Calculated properties

r2SCAN+rVV10 predicts that Y8GaTe4S3 [R-3m] has a Te 5s-band center vs. EF (occupied states) of -12.46 eV, a 5p orbital population per Te atom (occupied states) of 4.6, a Te 5p-band center vs. EF (occupied states) of -4.06 eV, a 3p orbital population per S atom (occupied states) of 4.6 and a S 3p-band center vs. EF (occupied states) of -5.41 eV. r2SCAN+rVV10 gives Na2UTi2Te6 [C2/m, #12] a Te 5s-band center vs. EF (occupied states) of -11.10 eV, a 5p orbital population per Te atom (occupied states) of 4.6 and a Te 5p-band center vs. EF (occupied states) of -2.71 eV.